First-principles data

Calculations on a (1 1 0)-oriented Ce2Si7 surface [No. 65] (slab thickness = 11.4 Å) with r2SCAN yield a work function of 4.33 eV.

With r2SCAN, we obtain for a (01-18)-oriented Ta3C2 surface [No. 166] a surface energy per unit area of 2.61 J/m^2.

With r2SCAN+U, we obtain for Mn3F8 [No. 65] a ρ of 3.32 g/cm³, a decomposition energy (negative if stable) of 20 meV/atom and a DOS(EF) of 0.13 per eV per atom.

With r2SCAN, we obtain for Fe2Sr2OS2F2 [No. 139] a principal component of the electric field gradient at the strontium site of 0.97 ×10²¹ V/m², an asymmetry parameter of the electric field gradient at Sr of 0.01, an absolute value of the nuclear quadrupole coupling constant of strontium of 7.17 MHz, a max. NQR freq. (Sr) of 1.20 MHz, a principal component of the electric field gradient at the iron site of 8.53 ×10²¹ V/m² and an asymmetry parameter of the electric field gradient at Fe of 0.11.

Calculations on CdReO4F [C2/m] with r2SCAN + SOC yield a spin splitting of the valence band of 0.00 meV, a spin-splitting parameter α of the valence band of 0.00 eV Å, a CB spin splitting of 0.00 meV and a spin-splitting coefficient αCB of 0.00 eV Å.

With r2SCAN, we obtain for VHfB4 [No. 71] a plasma frequency ωp of 5.11 eV, an RMS Fermi velocity of 5.88 ×10⁵ m/s, a ρ0λ product of 11.7 ×10⁻¹⁶ Ω m², a smallest intraband plasma frequency of 4.69 eV, a maximum plasma frequency of 5.34 eV and a product of resistivity and electron mean free path along the most favourable axis of 10.5 ×10⁻¹⁶ Ω m².

Calculations on TlYCo2Cl8 [R-3] with r2SCAN+U+rVV10 shifted to the HSE06 gap yield a static refractive index n(0) of 1.83, an optical dielectric constant of 3.35, a 589 nm refractive index of 1.87, an optical anisotropy Δn in the long-wavelength limit of 0.015, an optical birefringence at 589 nm of 0.018 and an Abbe number of 32.

Calculations on InCrSn2Cl8 [P-1] with r2SCAN+U+rVV10 yield a minimum chromium–chlorine bond distance d_min of 2.34 Å, a minimum tin–chlorine bond distance d_min of 2.61 Å and a minimum indium–chlorine bond distance d_min of 3.08 Å.

With OFR2, we obtain for BaCaCu4Si4N2 [Cmmm] a cell volume per atom of 15.5 Å3/atom.

Calculations on cubic perovskite SrTaO3 [Pm-3m] with r2SCAN yield an intensity reflection coefficient at 450 nm of 5 %, an intensity reflection coefficient at 550 nm of 24 %, an intensity reflection coefficient at 633 nm of 75 % and an intensity reflection coefficient at 650 nm of 83 %.

With r2SCAN, we obtain for Mo3Nb3B4 [No. 38] a cell volume per atom of 12.0 Å3/atom.

Calculations on NpInNa2Se4 [No. 10] with r2SCAN+rVV10 yield a mean Bader basin volume V_Bader of Na of 9.6 Å3, a mean Bader basin volume V_Bader of In of 17.6 Å3, a mean Bader basin volume V_Bader of Np of 21.6 Å3 and a mean Bader basin volume V_Bader of Se of 36.0 Å3.

With r2SCAN+rVV10, we obtain for C9H13ClNO2P [No. 2] an electron effective mass of 49.00 mₑ.

With r2SCAN+rVV10, we obtain for a-Zn33.3Sn11.1O55.6 (remark: a learned potential made the glass) a harmonic heat capacity at 100 K of 0.210 J/(g K), a harmonic heat capacity at 150 K of 0.299 J/(g K), a harmonic heat capacity at 200 K of 0.367 J/(g K), a harmonic heat capacity at 250 K of 0.416 J/(g K), a harmonic heat capacity at room temperature of 0.451 J/(g K) and a harmonic heat capacity at 400 K of 0.494 J/(g K).

With r2SCAN+rVV10, we obtain for C18H18Bi2Br6S4 [No. 2] a single-layer electron affinity of 3.25 eV, a layer thickness between outermost atomic planes of 6.41 Å, a stacking period per layer in the parent crystal of 7.14 Å and a closest interlayer contact distance of 2.13 Å.

With r2SCAN, we obtain for NiMgEuH4 [No. 198] a magnetization M of 1.00 μ_B/atom.

With r2SCAN+rVV10, we obtain for SnSr4Se5 [No. 79] a F_vib including zero-point energy at 50 K of 20 meV/atom, a F_vib including zero-point energy at 100 K of 14 meV/atom, a F_vib including zero-point energy at 200 K of -12 meV/atom, a F_vib including zero-point energy at 298 K of -50 meV/atom, a F_vib including zero-point energy at 600 K of -211 meV/atom and a F_vib including zero-point energy at 1000 K of -485 meV/atom.

Calculations on K2BaZn2S4 [C2/m] with r2SCAN+rVV10 yield an energy above hull (E_hull) of 55 meV/atom, a cohesion energy of 3.62 eV atom⁻¹ and a ρ of 3.20 g/cm³.

Calculations on an isolated sheet of TiSbSe4 [No. 12] (N = 3 layers) with r2SCAN+D3(BJ) yield a calculated band gap Eg of 0.00 eV.

With HSE06, we obtain for CsCl-type YSb [No. 221] a calculated band gap Eg of 0.00 eV.

Calculations on P41212 Ti5Si4(101) on P6/mmm TaB2(10-12) with r2SCAN+rVV10 yield an ideal work of separation (W_sep) of 3.98 J/m^2, a smallest cross-interface atomic separation of 2.04 Å and a ΔΦ (film relative to the substrate) of 0.45 eV.

With r2SCAN, we obtain for K3Sb2N2O6F7 [No. 12] a minimum nitrogen–oxygen bond distance d_min of 1.25 Å, a minimum antimony–fluorine bond distance d_min of 1.95 Å and a minimum potassium–fluorine bond distance d_min of 2.76 Å.

With r2SCAN, we obtain for Y6CN2S2 [C2/m] a number of electrons per f.u. not assigned to any atom of 0.43.

With r2SCAN, we obtain for Cu2HgSiS4 [I-42m] a mean coefficient of linear thermal expansion at 1000 K of 11.4 ppm/K and a mean coefficient of linear thermal expansion at 1300 K of 11.5 ppm/K.